First-principles data

r2SCAN run on Cu13Zn3 [P-6m2] finished: orbital-resolved DOS at EF for Cu 3d (eV⁻¹ per Cu atom) = 0.085, orbital-resolved DOS at EF for Zn 3d (eV⁻¹ per Zn atom) = 0.007
HLE17 run on AgZnGaS3 [Cm], +1% biaxial strain in the (001) plane (remark: doubtful) finished: hole effective mass mh* harmonically averaged over directions = 1.401 m_e
r2SCAN run on Al2Te3 [I41md] finished: V/N = 35.9 Å^3/atom
r2SCAN run on orthorhombic Ca2LaS3 [No. 71] (remark: metallic, and in good metals electrons carry most of the heat) finished: B/G ratio = 1.59, longitudinal elastic wave velocity (vl) = 5.86 km/s, S-wave velocity VS = 3.43 km/s, mean sound velocity vm = 3.80 km/s, θD = 392 K, minimal lattice thermal conductivity (k_min) = 0.85 W/mK
HSE06 run on amorphous O-La-Hf (18.2 at.% La and 18.2 at.% Hf, balance O), Mg_La center (remark: this method failed its lab check; a learned potential made the glass) finished: standard deviation over sites of the 0/-1 transition level above the valence band edge = 0.26 eV
r2SCAN run on tetragonal LaCu2Zn4 [No. 139] finished: Cu quadrupolar coupling constant CQ (absolute value) = 9.72 MHz, frequency of the uppermost Cu NQR line = 4.86 MHz, EFG Vzz (Zn) = 3.33 ×10²¹ V/m², EFG asymmetry parameter η at the Zn site = 0.37, Zn quadrupolar coupling constant CQ (absolute value) = 9.83 MHz, frequency of the uppermost Zn NQR line = 2.87 MHz
HSE06 run on ZrAuZn2, thin (110)-oriented layer, around 9 angstroms thick, outermost zinc swapped out for silver finished: computed band gap = 0.00 eV
r2SCAN run on PdTi3Te6 [R-3] finished: Im ε_inter at ħω = 0.5 eV = 38, Im ε_inter at ħω = 0.75 eV = 36, Im ε_inter at ħω = 1 eV = 18, Im ε_inter at ħω = 1.25 eV = 15, Im ε_inter at ħω = 1.5 eV = 18, Im ε_inter at ħω = 2 eV = 12
HSE06 run on tetragonal Ca2Ir3ZnGa4 [No. 115], Hg_Ga center (site 2 of 3), on 1 of 16 sublattice sites finished: energy of substitution = 1.80 eV
r2SCAN+U run on tetragonal CoMnCrO4 [No. 91], evaluated at temperature T = 300 K finished: lattice contribution to the thermal conductivity parallel to a = 33 W/mK, b-direction phonon thermal conductivity kph = 33 W/mK, phonon thermal conductivity parallel to c = 32 W/mK
r2SCAN+rVV10 run on orthorhombic Na2PbTeSe [No. 63] finished: EFG Vzz (Te) = 26.0 ×10²¹ V/m², EFG asymmetry parameter η at the Te site = 0.48, EFG Vzz (Se) = -13.0 ×10²¹ V/m², EFG asymmetry parameter η at the Se site = 0.52
r2SCAN+D3(BJ) run on monoclinic Ba2BiSb3Se8 [No. 8] finished: electron effective mass = 0.22 m_e
r2SCAN run on tetragonal MnNiRh4Ga2 [No. 123] finished: n(Mn 3d) per atom summed over filled states = 5.5, centroid of the occupied Mn 3d PDOS (EF = 0) = -2.68 eV, n(Ni 3d) per atom summed over filled states = 8.6, centroid of the occupied Ni 3d PDOS (EF = 0) = -2.60 eV, n(Rh 4d) per atom summed over filled states = 8.4, centroid of the occupied Rh 4d PDOS (EF = 0) = -2.78 eV
r2SCAN run on orthorhombic MgCr2Al10 [No. 63] finished: mean Bader basin volume V_Bader of Mg = 7.0 Å³, mean Bader basin volume V_Bader of Cr = 19.1 Å³, mean Bader basin volume V_Bader of Al = 16.7 Å³
r2SCAN run on La16Mg3Ni4Al [R3m] finished: EFG Vzz (Mg) = -0.08 ×10²¹ V/m², EFG asymmetry parameter η at the Mg site = 0.68, Mg quadrupolar coupling constant CQ (absolute value) = 0.379 MHz, frequency of the uppermost Mg NQR line = 0.106 MHz, EFG Vzz (Al) = 0.36 ×10²¹ V/m², EFG asymmetry parameter η at the Al site = 0.00
HSE06 run on orthorhombic CsCeAuTe3 [No. 63] finished: computed minimum direct band gap = 1.20 eV, computed SOC-corrected band gap = 0.80 eV, computed lowest direct energy gap with spin–orbit effects = 1.04 eV